DFT (PBEsol) gives MnAgCuAl (No. 216) (-2% biaxial strain in the (001) plane) a total magnetic moment per atom of 0.9 Bohr magnetons per atom.
HSE06 + spin-orbit coupling gives holes in SrAu2SnS4 (No. 23) a S (900 K, doping 1e+18 cm⁻³) of 575 uV/K, a S (900 K, doping 1e+19 cm⁻³) of 378 uV/K, a S (900 K, doping 1e+20 cm⁻³) of 189 uV/K and a S (900 K, doping 1e+21 cm⁻³) of 51 uV/K.
r2SCAN+rVV10 gives amorphous BSiOx (B:Si = 54:46) (remark: a learned potential made the glass) a density of 1.969 g/cc, a Young's modulus E of 33.271 GPa, a cation coordination number (mean) of 3.450, a mean nearest-neighbour bond distance of 1.501 angstrom and a formation energy E_f of -2.740 eV/atom.
PET-OMAD-S (machine-learned potential) gives Cd2HgMg2S4Se (C2) (C2 order with 56% unlike pairs) a volume per atom of 20 Å³ per atom.